First-principles data

r²SCAN+U gives tetragonal V3Tl4F10 (I4/mmm) a magnetic moment of 0.00 μB per formula unit.

r²SCAN+U predicts that Mn3MoO6 (Ia-3) has a total magnetic moment per formula unit of 15.0 μB.

r²SCAN+rVV10 gives hexagonal perovskite cesium vanadium trichloride (remark: not the ground state) a total spin moment per formula unit of 3.0 μB.

r2SCAN gives monoclinic sodium yttrium chloride (P21/c) a total spin moment per formula unit of 0.00 μB.

r2SCAN predicts that tetragonal BeCdSe2 (I-42d) has a magnetic moment of 0.00 μB per formula unit.

r2SCAN gives PaGeS (P4/nmm) (remark: the magnetic order is undecided) a magnetic moment of 0.00 μB/formula unit.

r2SCAN gives monoclinic Ir3Ga2Se4 (P21/c) a total spin moment of 0.00 μB/formula unit.

r²SCAN+rVV10 gives triclinic In4BrF3 (P1) a total spin moment of 0.00 μB/formula unit.

rev-vdW-DF2 predicts that rhombohedral BiTl2SbTe4 (R-3m) has a total magnetic moment of 0.00 μB per formula unit.

r²SCAN+rVV10 predicts that orthorhombic tantalum dioxyfluoride (Pmma) has a net moment per formula unit of 0.00 μB.

PBE predicts that orthorhombic Al12NiFe (Amm2) has a magnetic moment per formula unit of 0.00 μB.

vdW-DF-cx gives orthorhombic YSeCl (Pmmn) a total spin moment of 0.00 μB/formula unit.

r2SCAN gives orthorhombic Ni5Fe7 (Cmmm) a net magnetic moment of 23.9 μB per formula unit.

r2SCAN gives tetragonal AuVZr2N (P4/mmm) a magnetic moment of 0.00 μB/formula unit.

r2SCAN predicts that tetragonal Sn2GeO6 (P42/mnm) has a magnetic moment of 0.00 μB per formula unit.

r²SCAN-L predicts that B2 RuGa (Pm-3m) has a total magnetic moment of 0.00 μB per formula unit.

r2SCAN predicts that trigonal Nb3TiGa3Sr5O18 (P3) has a magnetic moment of 0.00 μB/formula unit.

r2SCAN gives tetragonal SnRh2BaGe (I4mm) a net moment per formula unit of 0.00 μB.

r2SCAN gives orthorhombic magnesium thioaluminate (Pmn21) a total spin moment of 0.00 μB/formula unit.

vdW-DF predicts that Mn2FeGa (P4/mmm) (remark: other calculations of this phase find no net moment) has a total magnetic moment of 5.71 μB per formula unit.

PBEsol gives CsCl-type MnNi a net moment per formula unit of 4.30 μB.

r²SCAN+rVV10 predicts that tetragonal HfCdN2 (I-42d) has a magnetic moment per formula unit of 0.00 μB.

revTPSS predicts that ReB2-type manganese diboride has a total spin moment of 0.00 μB per formula unit.

MS2 predicts that monoclinic Nb2Sr7O12 (P2/c) has a net magnetic moment of 0.00 μB/formula unit.